Q: What does PBEsol+DMFT give for Ti3PtO in Pm-3m?
A: The electronic specific-heat coefficient γ is 24.550 mJ/(mol K²).

As measured, NbN (cubic, Fm-3m) at ambient pressure has a linear thermal expansion coefficient of 10.1 10⁻⁶/K (293 to 1273 K). As measured, NbN (fcc, Fm-3m) at ambient pressure has a linear thermal expansion coefficient of 10.1 10⁻⁶/K. As measured, NbN (phase not stated) at ambient pressure has a linear thermal expansion coefficient of 10.1 10⁻⁶/K (293 to 543 K) and a heat capacity of 10.41 cal/(mol K) (293 K).
Q: What does r²SCAN give for WC-type niobium(III) nitride (NbN) (at 5 GPa)?
A: The lowest zone-center optical phonon frequency (negative if imaginary) is 533.2 1/cm, the orientation-averaged linear thermal expansion coefficient α_L(300 K) is 3.909 ppm/K, the CTE perpendicular to c at room temperature is 4.080 ppm/K, the linear thermal expansion coefficient parallel to the c axis at room temperature is 3.569 ppm/K, the mode-averaged Grüneisen parameter at room temperature is 1.477 and the C_p(300 K) is 36.24 J/(mol K).

Q: What does PBEsol+DMFT give for B2 ruthenium monoaluminide (RuAl)?
A: The electronic specific-heat coefficient γ is 4.570 mJ/(mol K²).

Task: estimate the r2SCAN+rVV10 result for V2PdSe6 in C2/m, No. 12.
Answer: E_hull 51 meV per atom, E_coh per atom 4.02 eV atom⁻¹, DOS at the Fermi level 0.25 per eV per atom, Sommerfeld parameter γ from the bare DOS at E_F 5.31 mJ/(mol K²) and density 6.21 g/cc